When the interface between Zr2Pd and BP(001) is calculated with r2SCAN meta-GGA, the interfacial energy is 0.07 J/m².

When HfTa2Ru3 (space group Cmmm) is calculated with r2SCAN meta-GGA, the net magnetization is 0.16 μB per atom.